Computed values

At the HSEsol level, KInS2 (I4/mcm) shows a calculated VBM–CBM gap of 3.2 eV.